r²SCAN gives monoclinic Hf2IrAl5 (C2/m, monoclinic) (cell parameters taken from Ti2IrAl5) a mean nearest-neighbour (NN) spacing of 2.749 Å and an average distance from the Hf site to its 12 nearest neighbors of 2.787 Å.

GGA-PBEsol predicts that orthorhombic FePtB2 (Amm2, orthorhombic) (cell parameters taken from FeCoB2) has a mean nearest-neighbour (NN) spacing of 1.912 Å and an average distance from the Pt site to its 7 nearest neighbors of 2.132 Å.

r²SCAN gives a (110) slab of monoclinic Pd4AgO8 (C2/m, monoclinic) (15.6 Å thick film) a mean nearest-neighbour (NN) spacing of 1.997 Å, a distance between the top and bottom atomic planes of the slab of 14.94 Å and a shortest interatomic contact of 1.902 Å.

HSE predicts that a (10-11) slab of trigonal BaAl2Ti2O8 (P-3, trigonal) (12.3 Å thick film) has a mean nearest-neighbour (NN) spacing of 1.802 Å, a distance between the top and bottom atomic planes of the slab of 11.35 Å and a shortest interatomic contact of 1.666 Å.

r²SCAN gives a (11-20) slab of rhombohedral Ti3TaC2N2 (R-3m, rhombohedral) (4.6 Å thick film) a mean nearest-neighbour (NN) spacing of 2.087 Å, a distance between the top and bottom atomic planes of the slab of 3.179 Å and a shortest interatomic contact of 2.034 Å.

r²SCAN gives rhombohedral Mg2HfBiO6 (R3, rhombohedral) (under biaxial strain of +2.4% in the (0001) plane, other dimensions fixed) a mean nearest-neighbour (NN) spacing of 2.092 Å, a shortest Bi–neighbor distance in the first coordination shell of 2.238 Å and a first-shell Bi bond distance (max.) of 2.332 Å.

GGA-PBEsol predicts that trigonal Hf3Co3Cu4 (P3m1, trigonal) (cell parameters taken from Ti3Co3Cu4) has a mean nearest-neighbour (NN) spacing of 2.475 Å and an average distance from the Hf site to its 12 nearest neighbors of 2.665 Å.

r²SCAN predicts that the (10-10) surface of Ca3CuIn3Si2 (P-62m) (6.2 Å film) has a mean nearest-neighbour (NN) spacing of 2.853 Å, a distance between the top and bottom atomic planes of the slab of 5.312 Å and a shortest interatomic contact of 2.741 Å.

r²SCAN+D3(BJ) predicts that a 2D sheet of monoclinic TiSn4S9Se (Cm, monoclinic) (1-layer) has a mean nearest-neighbour (NN) spacing of 2.533 Å, a height difference Δz between the highest and lowest atoms of 2.985 Å, a length of lattice vector a of 3.629 Å and a b-axis lattice constant of 31.56 Å.

r²SCAN predicts that orthorhombic RhNiPt2Al4 (Imm2, orthorhombic) (cell parameters taken from RhNiCu2Al4) has a mean nearest-neighbour (NN) spacing of 2.517 Å and an average first-shell bond length around the Pt site of 2.627 Å.

r²SCAN gives trigonal KCdSbCl6 (P312, trigonal) (under biaxial strain of -3% in the (0001) plane, other dimensions fixed) a mean nearest-neighbour (NN) spacing of 2.669 Å, a shortest Cl–neighbor distance in the first coordination shell of 2.616 Å and a first-shell Cl bond distance (max.) of 2.651 Å.

r²SCAN gives a (101) slab of tetragonal Nb5AlSn2 (I4/mcm, tetragonal) (6.9 Å thick film) a mean nearest-neighbour (NN) spacing of 2.745 Å, a distance between the top and bottom atomic planes of the slab of 5.663 Å and a shortest interatomic contact of 2.676 Å.